Computed values

Formula; Symmetry; Case; Theory; Work function φ [eV]
ScPtAl; Pnma; (101) surface, ending in ScPt over Sc; r2SCAN meta-GGA; 3.65
LaRhPdSn2; P21/m; (011)-oriented surface; r2SCAN meta-GGA; 3.23
Hf3CAs; Cmcm; (130)-oriented surface; r2SCAN meta-GGA; 3.75
Ti6In2N; P4/mmm; (100)-oriented surface, terminated by Ti2In2 over Ti4N; r2SCAN meta-GGA; 4.06